CoFe in P6$_3$/mmc by PBE -> density 8.39 g/cm^3, energy relative to competing phases 155 meV atom⁻¹, atomization energy per atom 4.88 eV per atom, DOS at E$_F$ 1.38 per eV per atom [experiment: CoFe (phase not stated): density 8.3 g/cm³ (Permendur, nominal 50% Co)]
FeLiSe$_2$ in I$\bar{4}$2d by r2SCAN+rVV10 -> density 4.05 g/cm^3, atomization energy per atom 3.75 eV per atom
potassium trifluorostannate(II) in Pnma by r2SCAN -> density 3.82 g/cm^3, energy relative to competing phases 19 meV atom⁻¹, atomization energy per atom 4.04 eV per atom
TaAgTl$_2$S$_4$ in Fddd by r2SCAN+rVV10 -> density 6.42 g/cm^3, energy relative to competing phases 11 meV atom⁻¹, atomization energy per atom 4.28 eV per atom
Zr6Co22Al in Fm-3m by r2SCAN -> density 8.13 g/cm^3, energy relative to competing phases 16 meV atom⁻¹, atomization energy per atom 5.10 eV per atom, DOS at E$_F$ 0.87 per eV per atom
LiScTiO4 in Imma by r2SCAN+U -> density 3.43 g/cm^3, energy relative to competing phases 43 meV atom⁻¹
rock-salt zirconium monoboride by r2SCAN+rVV10 -> density 5.74 g/cm^3, energy relative to competing phases 364 meV atom⁻¹, atomization energy per atom 6.57 eV per atom, DOS at E$_F$ 0.55 per eV per atom [experiment: density 6.7 g/cm³ (NaCl type, X-ray)]
LiPtGa2 in Fm-3m by r2SCAN -> density 9.98 g/cm^3, energy relative to competing phases 14 meV atom⁻¹, atomization energy per atom 3.89 eV per atom, DOS at E$_F$ 0.21 per eV per atom
LiMn2Sb2 in P-3m1 by r2SCAN -> density 5.01 g/cm^3, atomization energy per atom 2.90 eV per atom, DOS at E$_F$ 0.40 per eV per atom
CsTa3S6 in P-62m by r2SCAN+rVV10 -> density 5.64 g/cm^3, energy relative to competing phases -51 meV atom⁻¹, atomization energy per atom 5.82 eV per atom, DOS at E$_F$ 0.43 per eV per atom
InSiTe$_3$ in R$\bar{3}$ by r2SCAN+rVV10 -> density 5.58 g/cm^3, atomization energy per atom 3.29 eV per atom
NH$_4$I$_7$ in R3m by r2SCAN -> density 2.39 g/cm^3, atomization energy per atom 2.08 eV per atom
Tl$_8$K$_2$Se$_5$ in I422 by r2SCAN+rVV10 -> density 7.51 g/cm^3, energy relative to competing phases -4 meV atom⁻¹, atomization energy per atom 2.89 eV per atom
RhTeI in P6$_3$mc by vdW-DF-cx -> density 7.38 g/cm^3
TlCuBe2Te4 in I-4 by r2SCAN -> density 6.21 g/cm^3, energy relative to competing phases 39 meV atom⁻¹, atomization energy per atom 3.12 eV per atom
ZrYS$_2$ in P6$_3$/mmc by r2SCAN -> density 5.23 g/cm^3, energy relative to competing phases 179 meV atom⁻¹, atomization energy per atom 5.81 eV per atom, DOS at E$_F$ 0.63 per eV per atom
HgNO3 in P21/c by r2SCAN+rVV10 -> density 6.07 g/cm^3, atomization energy per atom 3.20 eV per atom
NiYSi$_3$ in Cmmm by r2SCAN -> density 4.74 g/cm^3, atomization energy per atom 5.26 eV per atom, DOS at E$_F$ 0.244 per eV per atom
LiMnCrSe2 in P-4m2 by r2SCAN -> density 4.22 g/cm^3, energy relative to competing phases 91 meV atom⁻¹, atomization energy per atom 3.54 eV per atom
Be$_2$ZnN$_2$ in R$\bar{3}$m by PBEsol -> density 4.51 g/cm^3
Cu$_4$YLa in P6/mmm by r2SCAN -> density 6.87 g/cm^3, energy relative to competing phases 7 meV atom⁻¹, atomization energy per atom 4.15 eV per atom, DOS at E$_F$ 0.55 per eV per atom
BeCoMo in Cmcm by r2SCAN -> density 8.06 g/cm^3, atomization energy per atom 4.86 eV per atom, DOS at E$_F$ 0.65 per eV per atom
Li2Ce2Si3 in Cmcm by PBE -> density 4.63 g/cm^3, energy relative to competing phases -16 meV atom⁻¹, atomization energy per atom 4.23 eV per atom, DOS at E$_F$ 1.43 per eV per atom
Co$_2$CuLi$_2$O$_6$ in C2/m by r2SCAN+U -> density 4.94 g/cm^3, energy relative to competing phases 58 meV atom⁻¹
Rb2MnTe2 in Ibam by r2SCAN -> density 4.00 g/cm^3, energy relative to competing phases -38 meV atom⁻¹, atomization energy per atom 2.95 eV per atom
RbCs$_4$Cl$_5$ in I4/m by PBE -> density 3.07 g/cm^3, energy relative to competing phases 3 meV atom⁻¹, atomization energy per atom 3.08 eV per atom
Be$_2$WScB$_2$ in P$\bar{3}$m1 by r2SCAN -> density 7.25 g/cm^3, energy relative to competing phases 189 meV atom⁻¹, atomization energy per atom 5.75 eV per atom, DOS at E$_F$ 0.30 per eV per atom
FeBiPbSe$_4$ in Imm2 by r2SCAN -> density 6.90 g/cm^3, atomization energy per atom 3.25 eV per atom
Sn$_2$La$_3$I in C2/m by PBE -> density 6.02 g/cm^3, energy relative to competing phases 47 meV atom⁻¹, atomization energy per atom 4.31 eV per atom, DOS at E$_F$ 0.29 per eV per atom
CeNi4B in P6/mmm by r2SCAN -> density 8.64 g/cm^3, atomization energy per atom 5.22 eV per atom, DOS at E$_F$ 0.79 per eV per atom
thorium nitride bromide in P4/nmm, no spin by r2SCAN -> density 8.02 g/cm^3, atomization energy per atom 6.26 eV per atom
PbCdPdBa$_5$ in Fmmm by r2SCAN -> density 5.60 g/cm^3, energy relative to competing phases 45 meV atom⁻¹, atomization energy per atom 2.76 eV per atom, DOS at E$_F$ 0.70 per eV per atom